crystal, symmetry, system, method, result
intermetallic LaPtAl, Pnma, "(001)-oriented surface, terminated by La over Pt", DFT (r2SCAN), surface energy σ 1.33 J/m2
Rb4U3Si4O17, C2/m, -, hybrid DFT (HSE06), calculated energy band gap 2.50 eV
yttrium nickel boride YNi4B2, P42/mnm, -, DFT (r2SCAN), unscreened Drude plasma energy 3.95 eV; lowest of the three principal unscreened plasma energies 2.71 eV; lowest-energy plasmon 17.17 eV; LSPR quality factor −ε′/ε″ (λ = 633 nm) 0.35; αs (opaque sample) 36 %; visible transmittance T_vis at a film thickness of 10 nm 23 %
intermetallic Sr4Rh2Zn3, C2/m, -, DFT (r2SCAN), Sr 4d PDOS at EF (states/eV/Sr atom) 0.62; Rh 4d PDOS at EF (states/eV/Rh atom) 0.38; Zn 3d PDOS at EF (states/eV/Zn atom) 0.009